r2SCAN meta-GGA predicts that ZrZnN₂ (Pna2₁) has a cell volume of 216.8 Å³ and a number of atoms in the cell of 16.
r2SCAN meta-GGA predicts that SrTiV2O8 (C2/m) has a volume of the conventional unit cell of 344.6 Å³ and a number of formula units Z of 2.
r2SCAN meta-GGA predicts that Cd₄SSe₂Te (P4/mmm) has a unit cell volume of 189.9 Å³ and a number of formula units Z of 1.
r²SCAN+U gives Fe₃Mn₃Li₄Te₂O₁₆ (Cm) a unit cell volume (56 atoms) of 598.6 Å³.